{"compound": "InGaZnO4", "space_group": "P2/m", "system": "Mg on Zn's site next to a vacancy of Zn, an ordered alloy", "method": "HSE", "remark": "the host may rearrange around Mg_Zn–v_Zn(+1); a lower state of Mg_Zn–v_Zn(+1) may be missing; the host may rearrange around v_Zn(+1); a lower state of v_Zn(+1) may be missing", "pairing energy for Fermi energy at the valence band edge (positive = bound) [eV]": 0.06}
{"compound": "monoclinic Mo₂Fe₂NiMgO₈", "space_group": "C2/m", "method": "r2SCAN+U", "energy lowering from the trial's own spin structure to the most stable one found, whether collinear or non-collinear [meV per magnetic atom]": 10.4, "energy gain of noncollinear order at fixed geometry [meV per magnetic atom]": 3.4, "spin-spin angle θ_ij of the nearest noncollinear pair [degrees]": 53, "E(lowest collinear) − E(noncollinear) [meV per magnetic atom]": 10.4, "energy gain of noncoplanar order over the lowest coplanar or collinear state [meV per magnetic atom]": 0.0, "stabilisation of the most favourable collinear or non-collinear magnetic structure with respect to FM [meV per magnetic atom]": 224}
{"compound": "AgAlO2", "space_group": "P63/mmc", "system": "at 600 K", "method": "r²SCAN", "median mean free path of heat carriers [nm]": 16, "median heat-carrier speed [km s⁻¹]": 5.1, "median relaxation time τ of the heat carriers [ps]": 3.2}
{"compound": "hexagonal NbTi₂C₂Si", "space_group": "P6̄m2", "method": "r²SCAN", "volume [Å^3/atom]": 12}
{"compound": "tetragonal Al₂SnB₂O₆F₂", "space_group": "I4₁/amd", "method": "r²SCAN", "Pugh ratio (K/G)": 1.70, "compressional wave velocity [km s⁻¹]": 6.63, "transverse sound velocity [km s⁻¹]": 3.81, "mean acoustic wave velocity [km s⁻¹]": 4.23, "Debye temperature [K]": 523, "minimum lattice thermal conductivity [W m-1 K-1]": 1.4}
{"compound": "tetragonal RhSn₂ intermetallic", "space_group": "I4/mcm", "system": "lattice parameters set to CoSn₂ values", "method": "GGA-PBEsol", "average DOS within approximately ±0.2 eV of the Fermi level [states/eV per atom]": 0.336, "ħω_p (directional average) [eV]": 5.458, "Drude ħω_p (ab-plane component) [eV]": 5.890, "bare c-axis plasma frequency ω_p,c [eV]": 4.470, "⟨ρλ⟩ (orientational average) [10⁻¹⁶ Ω m²]": 14.02, "ab-plane ρ × λ [10⁻¹⁶ Ω m²]": 12.44}
{"compound": "orthorhombic ScSe₃ (scandium selenide)", "space_group": "Cmcm", "method": "r2SCAN+rVV10", "N(E_F) [per eV per atom]": 0.16}
{"compound": "tetragonal Bi₂Ni₄ZrHf₂Sb₂", "space_group": "I4̄2m", "system": "electrons", "method": "r2SCAN+SOC", "remark": "The undoped crystal's own electrons and holes change the coefficient by 10 μV/K or more up to 10¹⁸ per cm³ at 600 K and up to 10¹⁹ at 900 K, and the second set's often at heavier doping and lower temperature too. Those values hang on the gap, and on giving electrons and holes the same relaxation time. HSE06 gives these bands a gap of 0.61 eV", "peak thermoelectric power factor per relaxation time at 300 K for a thermopower magnitude of 100 μV/K or more [×10¹⁰ W/(m K² s)]": 13}
{"compound": "tetragonal manganese distannide", "space_group": "I4/mcm", "method": "GGA-PBE", "remark": "in its own antiferromagnetic order", "magnetic moment per atom [μB/atom]": 0.0}
{"compound": "monoclinic TlCuPdCl₅ (thallium copper palladium chloride)", "space_group": "C2/c", "method": "r2SCAN+U+rVV10", "average QTAIM atomic volume of Tl [Å³]": 30.7, "average QTAIM atomic volume of Cu [Å³]": 14.5, "average QTAIM atomic volume of Pd [Å³]": 14.0, "average QTAIM atomic volume of Cl [Å³]": 27.0}
{"compound": "RbSrCO3F", "space_group": "P-6m2", "method": "LDA", "lowest zone-center optical phonon frequency (negative if imaginary) [cm-1]": 91.43, "mean electronic dielectric constant ε_∞": 2.515, "directionally averaged long-wavelength refractive index": 1.586, "birefringence Δn (n_e − n_o)": -0.116}
{"compound": "monoclinic Cs₂Br₃Cl₆", "space_group": "C2/c", "method": "r2SCAN+rVV10", "E above hull [meV per atom]": 72, "cohesive energy of the solid [eV atom⁻¹]": 2.21, "density [g/cm3]": 3.28}